Crystal  Space group  Theory  Volume [Å³ per atom]
CuTiN2 (copper titanium nitride)  Pnma  DFT (PBEsol)  10.6
Hf-Pd-Al compound HfPdAl  Pnma  r2SCAN meta-GGA  17.3